DFT results

Q: What does r2SCAN+rVV10 shifted to the HSE06 gap give for Rb2As2Se3S [P1]?
A: The n(589 nm) at 30° from c is 2.16, the principal refractive index at 589 nm (35° from a) is 2.58 and the real part of the refractive index at 589 nm with the electric field 13° off the b axis is 3.49.

Q: What does DFT (r2SCAN) give for As₂LiNaS₄ [P1, No. 1]?
A: The electron effective mass is 0.50 m0.

Task: estimate the r2SCAN shifted to the HSE06 gap result for Ba₃LaNp₂O₉ [Cm, No. 8].
Answer: E_onset (direct absorption, α = 1/μm) 2.79 eV, calculated absorption threshold measured from the band-gap energy 0.03 eV, E_onset (direct absorption, α = 10/μm) 2.90 eV, direct contribution to the absorption coefficient at 589 nm 0.00 per μm and photovoltaic efficiency limit of a 0.5 μm film from direct optical transitions 5.5 %

Q: What does hybrid DFT (HSE06) give for Se₄SnSr₂ [Ama2, No. 40]?
A: The calculated band gap Eg is 2.88 eV.

Q: What does r2SCAN+rVV10, against HSE06's band edges give for H in an interstitial position in kesterite copper cadmium germanium sulfide?
A: The EC − ED is 0.49 eV, the acceptor transition level relative to the valence band maximum is 1.18 eV, the distance of the deepest charge transition level from the closer band edge is 0.49 eV and the formation energy of H_i⁺ at the VBM is 0.85 eV.

Q: What does DFT-LDA give for AlBGaSb₃ [Cm, No. 8] (P1 order with 57% unlike pairs) (remark: doubtful: it includes the strain energy of another functional's geometry)?
A: The ΔE relative to the Cm configuration is 25.57 meV atom⁻¹.

Q: What does r2SCAN+rVV10 give for C₂₅H₂₇N₃O₄ [P1, No. 1]?
A: The effective electron mass in the a direction is 3.7 m0.

Q: What does r2SCAN with HSE06 band edges give for Ce on Ge's site in zinc-blende GeSi [F-43m]?
A: The relaxation energy E_rel (electron capture, initial charge 0) is 0.21 eV, the mean phonon energy ħω for electron capture at q = 0 is 20 meV and the luminescence band width at 300 K for capture of an electron by the defect with charge 0 is 0.25 eV.